r²SCAN+rVV10 predicts that La2MnO6V in #12 has a cell volume V (Z = 2) of 243.4 Å³.

GGA-PBEsol predicts that Al2AsGa2P3 in #42 has a cell volume V of 668.1 Å³, a number of formula units Z of 4 and a volume per atom of 20.88 Å³.

N12 predicts that AlF6HgRb in #149 has a unit cell volume of 157.7 Å³ and a number of atoms in the cell of 9.

GGA-PBEsol gives CsGaHg2Se4 in #23 a volume of the conventional unit cell of 501.7 Å³ and a number of formula units Z of 2.

r²SCAN predicts that LaAu2ZnGe in I-4m2 has a conventional cell volume of 210.0 Å³ and a number of formula units Z of 2.

r²SCAN gives Tm3ScTe6 in Fdd2 a unit-cell volume of 2626 Å³ and a number of atoms in the cell of 80.

GFN1-xTB (tight binding) gives CSi2Sn9 in #156 a unit cell volume of 334.9 Å³, a number of formula units Z of 1 and a volume per atom of 27.91 Å³.

r²SCAN gives Au2Ga6Pd in #71 a volume of the conventional unit cell (18 atoms) of 330.7 Å³.